Simulation summary

## MnRuO4 (P2/c)
r2SCAN+U results
net magnetic moment per formula unit: 1.00 μB

## Co4Pd4PtNi4 (I4/m)
optPBE-vdW results
remark: another spin order may be lower
net magnetic moment: 11.46 μB per formula unit

## Pu2Pd2In (P4/mbm)
PBEsol+SOC results
remark: not the ground state
net moment: 9.77 μB per formula unit

## Ca4Cu2Fe2O9 (Pmc2_1)
r2SCAN+U results
total magnetic moment: 0.00 μB per formula unit

## Nb2WVO8 (Cmmm)
r2SCAN+D3(BJ) results
remark: not the ground state
total magnetic moment per formula unit: 2.83 μB

## RbCr2F6 (C2)
DFT (r2SCAN) results
remark: the magnetic order is undecided
net moment: 0.00 μB/formula unit

## infinite-layer SrCoO2
BLYP results
remark: another spin order may be lower
net magnetic moment per formula unit: 2.11 μB

## Li4PtIrO6 (C2)
DFT (r2SCAN) results
total magnetic moment per formula unit: 0.00 μB

## BaPbRu2O6 (I-42m)
DFT (r2SCAN) results
remark: another spin order may be lower
magnetic moment: 4.11 μB/formula unit

## Ti3PtO (I4/mcm)
DFT (r2SCAN) results
total magnetic moment per formula unit: 1.06 μB

## Ba4BiNTe (I4mm)
r2SCAN+rVV10 results
total spin moment: 0.00 μB/formula unit

## UFeAs2 (P4/nmm)
TM results
remark: other calculations of this phase find no net moment
magnetic moment: 1.01 μB per formula unit

## RbZnAs (P6_3/mmc)
r2SCAN+rVV10 results
total magnetic moment per formula unit: 0.00 μB

## AlTe2 (C2/m)
r2SCAN+rVV10 results
total magnetic moment: 0.00 μB per formula unit

## CrRh6In5 (Cmmm)
DFT (r2SCAN) results
magnetic moment per formula unit: 0.00 μB

## CrFeTe2 (P-3m1)
DFT (PBE) results
remark: another spin order may be lower
magnetic moment: 4.07 μB/formula unit

## NaAuTe (R-3c)
r2SCAN+rVV10 results
net moment: 0.00 μB per formula unit

## KCuHfTe3 (P2_1/m)
DFT (r2SCAN) results
magnetic moment: 0.00 μB per formula unit

## GaAl4As5 (I-4)
r2SCAN+rVV10 results
total spin moment: 0.00 μB/formula unit

## U3Os3Pt2Si (R3m)
DFT (r2SCAN) results
remark: the magnetic order is undecided
net moment: 0.00 μB per formula unit

## VPtSSe3 (Cm)
HSE06+D3(BJ) results
remark: another spin order may be lower
total magnetic moment: 1.00 μB/formula unit

## GdFeO3-type bismuth manganese trioxide
r2SCAN+U+rVV10 results
total spin moment per formula unit: 4.0 μB

## Zr2Sn2S7 (R-3m)
r2SCAN+rVV10 results
magnetic moment: 0.00 μB/formula unit

## Ni2MnAl (P4/mmm)
DFT (PBEsol) results
total magnetic moment: 4.19 μB per formula unit